Co(IO3)2 [P2_1]; r2SCAN and HSE06; ion-clamped dielectric constant 3.82; lattice contribution to the static dielectric constant 3.70; refractive index (RI) 1.96; linear birefringence 0.188; reflectivity below the band gap 0.104; electronic polarizability 15.3 Å³ per formula unit
Rb3SiF7 [P4/mbm]; r²SCAN; ion-clamped dielectric constant 2.01; lattice contribution to the static dielectric constant 4.72; refractive index (RI) 1.42; linear birefringence 0.007; reflectivity below the band gap 0.030; electronic polarizability 10.8 Å³ per formula unit
CaTiF6 [R-3]; r²SCAN; ion-clamped dielectric constant 2.11; lattice contribution to the static dielectric constant 4.03; refractive index (RI) 1.45; linear birefringence 0.004; reflectivity below the band gap 0.034; electronic polarizability 8.53 Å³ per formula unit
C4H8N2O6U [C2/c]; r2SCAN and r2SCAN+rVV10; ion-clamped dielectric constant 3.16; lattice contribution to the static dielectric constant 2.79; refractive index (RI) 1.78; linear birefringence 0.344; reflectivity below the band gap 0.079; electronic polarizability 20.4 Å³ per formula unit
K3Ge(OH)S3·H2O [P-1]; r²SCAN; ion-clamped dielectric constant 3.07; lattice contribution to the static dielectric constant 5.32; refractive index (RI) 1.75; linear birefringence 0.115; reflectivity below the band gap 0.075; electronic polarizability 22.6 Å³ per formula unit
Sr4Mn3O8Cl2 [I4/mmm]; HSE; ion-clamped dielectric constant 4.70; refractive index (RI) 2.17; linear birefringence 0.081; reflectivity below the band gap 0.136; electronic polarizability 31.8 Å³ per formula unit
InF2 [C2/c]; r²SCAN; ion-clamped dielectric constant 3.28; lattice contribution to the static dielectric constant 11.9; refractive index (RI) 1.81; linear birefringence 0.073; reflectivity below the band gap 0.083; electronic polarizability 5.10 Å³ per formula unit
Ba6Mn5O15 [R32]; r2SCAN+U and HSE06; ion-clamped dielectric constant 4.44; lattice contribution to the static dielectric constant 12.3; refractive index (RI) 2.11; linear birefringence 0.278; reflectivity below the band gap 0.127; electronic polarizability 48.0 Å³ per formula unit